Computed values

Cd2SbAs3 [C2], (110) surface by r2SCAN+rVV10 (remark: may be polar) => surface energy 0.86 J m-2
monoclinic Zn₃In₄Te₉(103̄) [C2, #5] by r2SCAN+rVV10 => surface energy 0.47 J m-2